With HSE06, we obtain for monoclinic BaBi3O5Cl (Cm, #8) a cell volume (Z = 2) of 412.6 Å³ and a volume per atom of 20.63 Å³.